compound	symmetry	system	method	static permittivity
cubic TiPtSi	F-43m	-2.4% (001) biaxial strain	DFT (PBE)	23.2